Simulation summary

DFT (PBEsol) run on GaLaSrO4 (I4mm, No. 107) finished: unit-cell volume = 184.3 Å³, number of formula units Z = 2
MACE-MPA-0+D3(BJ) (machine-learned potential) run on Ba2TeSeS2 (Pm, No. 6) finished: unit-cell volume = 185.3 Å³, number of formula units Z = 1
DFT (r2SCAN) run on MgZrTi2N (P4/mmm) finished: unit cell volume = 79.45 Å³, number of atoms in the cell = 5, volume per atom = 15.89 Å³
DFT (PBEsol) run on Ce2S2Te (I4/mmm, No. 139) finished: cell volume = 264.7 Å³, number of formula units Z = 2, volume per atom = 26.47 Å³